{"formula": "monoclinic Ag5Hg4P8Cl5", "sg": "C2/m, #12", "xc": "r2SCAN", "n(Ag 4d) per atom summed over filled states": 9.8, "Ag 4d-band center vs. VBM (occupied states) [eV]": -3.17, "n(Hg 5d) per atom summed over filled states": 9.9, "Hg 5d-band center vs. VBM (occupied states) [eV]": -6.81, "n(P 3p) per atom summed over filled states": 3.6, "n(Cl 3p) per atom summed over filled states": 5.7}
{"formula": "cubic sodium calcium aluminum hydride (NaCaAlH6)", "sg": "F-43m, #216", "xc": "r2SCAN", "n(Al 3p) per atom summed over filled states": 2.4, "Al 3p-band center vs. VBM (occupied states) [eV]": -3.73, "n(H 1s) per atom summed over filled states": 1.4, "H 1s-band center vs. VBM (occupied states) [eV]": -2.91}
{"formula": "monoclinic sodium magnesium oxide (Na2Mg2O3)", "sg": "P21/c, #14", "xc": "r2SCAN", "n(O 2p) per atom summed over filled states": 5.5, "O 2p-band center vs. VBM (occupied states) [eV]": -1.13}
{"formula": "monoclinic bismuth osmium oxide (Bi3OsO7)", "sg": "P21, #4", "xc": "r2SCAN", "n(O 2p) per atom summed over filled states": 5.0, "O 2p-band center vs. VBM (occupied states) [eV]": -4.09}
{"formula": "triclinic C11H21AlO6", "sg": "P-1, #2", "xc": "r2SCAN+rVV10", "n(Al 3p) per atom summed over filled states": 1.0, "Al 3p-band center vs. VBM (occupied states) [eV]": -4.39, "n(H 1s) per atom summed over filled states": 0.7, "H 1s-band center vs. VBM (occupied states) [eV]": -5.36, "n(C 2p) per atom summed over filled states": 2.8, "C 2p-band center vs. VBM (occupied states) [eV]": -4.96}
{"formula": "tetragonal barium strontium bromide (Ba3SrBr8)", "sg": "I4/mmm, #139", "xc": "r2SCAN+rVV10", "n(Ba 5p) per atom summed over filled states": 6.0, "Ba 5p-band center vs. VBM (occupied states) [eV]": -11.14, "n(Br 4p) per atom summed over filled states": 5.8, "Br 4p-band center vs. VBM (occupied states) [eV]": -1.18}
{"formula": "Ce7IrBr12", "sg": "R-3", "xc": "r2SCAN+U", "n(Br 4p) per atom summed over filled states": 5.4, "occupied Br 4p band center relative to the Fermi level [eV]": -5.26}
{"formula": "tetragonal intermetallic Y2Ni3RhGa4", "sg": "P-4m2, #115", "xc": "r2SCAN", "n(Y 4d) per atom summed over filled states": 2.0, "occupied Y 4d band center relative to the Fermi level [eV]": -2.60, "n(Ni 3d) per atom summed over filled states": 8.9, "occupied Ni 3d band center relative to the Fermi level [eV]": -1.91, "n(Rh 4d) per atom summed over filled states": 8.4, "occupied Rh 4d band center relative to the Fermi level [eV]": -2.69}
{"formula": "triclinic intermetallic Mg2Ag4Ga", "sg": "P1, #1", "xc": "r2SCAN", "n(Ag 4d) per atom summed over filled states": 9.8, "occupied Ag 4d band center relative to the Fermi level [eV]": -5.24, "n(Ga 4s) per atom summed over filled states": 1.6, "occupied Ga 4s band center relative to the Fermi level [eV]": -6.40, "n(Ga 4p) per atom summed over filled states": 3.0, "occupied Ga 4p band center relative to the Fermi level [eV]": -3.10}
{"formula": "orthorhombic AmP2O7", "sg": "Pca21, #29", "xc": "r2SCAN", "n(O 2p) per atom summed over filled states": 4.9, "O 2p-band center vs. VBM (occupied states) [eV]": -3.09}
{"formula": "cubic intermetallic V2CrMn", "sg": "F-43m, #216", "xc": "r2SCAN", "n(V 3d) per atom summed over filled states": 4.0, "occupied V 3d band center relative to the Fermi level [eV]": -1.26, "n(Cr 3d) per atom summed over filled states": 5.1, "occupied Cr 3d band center relative to the Fermi level [eV]": -1.89, "n(Mn 3d) per atom summed over filled states": 5.7, "occupied Mn 3d band center relative to the Fermi level [eV]": -2.36}
{"formula": "La6Au2CO", "sg": "P21/c", "xc": "r2SCAN", "n(C 2p) per atom summed over filled states": 3.1, "occupied C 2p band center relative to the Fermi level [eV]": -1.81, "n(O 2p) per atom summed over filled states": 4.8, "occupied O 2p band center relative to the Fermi level [eV]": -4.81}